DFT results

Calculations on YCaRbBr6 [P-31c, No. 163] with r²SCAN+rVV10 yield a m_h (∥ ab) of 12 m_e and a hole effective mass along [001] of 2.0 m_e. Calculations on WAcO4 [C2/c, No. 15] with r²SCAN+U yield an average partial charge on actinium by Bader partitioning of 2.36 e, an average partial charge on tungsten by Bader partitioning of 2.79 e and an average partial charge on oxygen by Bader partitioning of -1.29 e. With r²SCAN+rVV10, we obtain for an Au(001) coating on Mo2B(101) a W_sep of 3.43 J/m2, a W_ad (capped at 2γ_metal) of 2.79 J/m2, a contact angle of 0 degrees and an interlayer distance at the interface of 1.80 Å. Calculations on SrMg5Ge3 [Cmcm] with r²SCAN yield a L* value of 79, a CIELAB red-green coordinate a* of -2, a CIELAB b* of 0.00 and a C* (CIELAB color) of 2.